{"compound": "Fe4SrSi2P2", "space_group": "I4/mmm, No. 139", "method": "r2SCAN", "volume of the conventional unit cell [Å³]": 758.2, "number of formula units Z": 6}
{"compound": "Co2LaB2", "space_group": "I4/mmm, No. 139", "method": "PET-OMat-S (machine-learned potential)", "volume of the unit cell (Z = 2) [Å³]": 132.4}
{"compound": "Zn2Pb4MgTe7", "space_group": "Imm2, No. 44", "method": "MACE-MPA-0 (machine-learned potential)", "volume of the unit cell (28 atoms) [Å³]": 1135}
{"compound": "Re2YSi2", "space_group": "I4/mmm, No. 139", "method": "r2SCAN", "unit cell volume (Z = 2) [Å³]": 170.3}
{"compound": "OsTl2Br6", "space_group": "I4/mmm, No. 139", "method": "r2SCAN+rVV10", "unit cell volume (18 atoms) [Å³]": 527.4}
{"compound": "chalcopyrite CdSiAs2", "space_group": "I-42d", "method": "PBEsol", "conventional cell volume (Z = 4) [Å³]": 380.2}
{"compound": "Rh2AlBa5O11", "space_group": "Pnma, No. 62", "method": "r2SCAN", "volume of the unit cell (Z = 4) [Å³]": 1195, "volume per atom [Å³]": 15.73}
{"compound": "ZnMgSiGeO6", "space_group": "R3, No. 146", "method": "PBE+D3", "conventional cell volume (hexagonal axes) [Å³]": 289.4, "number of atoms in the cell": 30}
{"compound": "Al2ZnPd8", "space_group": "Immm, No. 71", "method": "r2SCAN", "cell volume V (22 atoms) [Å³]": 325.6, "volume per atom [Å³]": 14.80}
{"compound": "Nb5C3Te4", "space_group": "P-3m1", "method": "PBE", "conventional cell volume [Å³]": 231.0, "number of formula units Z": 1}
{"compound": "LuDyS3", "space_group": "R32, No. 155", "method": "r2SCAN+rVV10", "conventional cell volume (hexagonal axes) [Å³]": 729.0, "number of atoms in the cell": 30}
{"compound": "AlScYN3", "space_group": "Pmmm, No. 47", "method": "PBE", "conventional cell volume (Z = 2) [Å³]": 141.5, "volume per atom [Å³]": 11.79}
{"compound": "GeSn5N8", "space_group": "R-3m, No. 166", "method": "PBE", "conventional cell volume (hexagonal axes) [Å³]": 550.1, "number of atoms in the cell": 42, "volume per atom [Å³]": 13.10}
{"compound": "ZrTi5N6", "space_group": "C2/m", "method": "r2SCAN+rVV10", "cell volume V [Å³]": 237.7, "number of formula units Z": 2}
{"compound": "AgMo", "space_group": "P21/m, No. 11", "method": "EAM (force field)", "remark": "doubtful", "unit cell volume [Å³]": 69.88, "number of formula units Z": 2}
{"compound": "SrGeMoO6", "space_group": "P312, No. 149", "method": "PET-OMAD-S+D3(BJ) (machine-learned potential)", "cell volume V (Z = 1) [Å³]": 117.0}
{"compound": "RbB5C", "space_group": "P31, No. 144", "method": "r2SCAN+rVV10", "unit-cell volume [Å³]": 216.7, "number of atoms in the cell": 21, "volume per atom [Å³]": 10.32}
{"compound": "YKTe2", "space_group": "R-3m, No. 166", "method": "PBE", "conventional cell volume (hexagonal axes) [Å³]": 433.2, "number of formula units Z": 3, "volume per atom [Å³]": 36.10}
{"compound": "α-GeSe", "space_group": "Pnma", "method": "LDA", "cell volume V [Å³]": 170.9, "number of atoms in the cell": 8}
{"compound": "CoRbF4", "space_group": "P4/mbm, No. 127", "method": "HSE06", "conventional cell volume [Å³]": 185.0, "number of formula units Z": 2, "volume per atom [Å³]": 15.42}
{"compound": "HfSiO4", "space_group": "P4/nbm", "method": "r2SCAN", "cell volume V [Å³]": 115.3, "number of formula units Z": 2}
{"compound": "ScTm3K4Se8", "space_group": "R-3m, No. 166", "method": "r2SCAN+rVV10", "unit cell volume (hexagonal axes, 48 atoms) [Å³]": 1303, "volume per atom [Å³]": 27.15}
{"compound": "Tl6SI4", "space_group": "P4/mnc", "method": "SCAN", "unit cell volume (Z = 2) [Å³]": 835.6}
{"compound": "TcIn22Sc8CdS48", "space_group": "R3, No. 146", "method": "r2SCAN", "conventional cell volume (hexagonal axes, 240 atoms) [Å³]": 5266}